DFT results

With r²SCAN+rVV10, we obtain for RaPb3 [Pm-3m, cubic] a unit cell volume of 137.4 Å³ and a number of formula units Z of 1.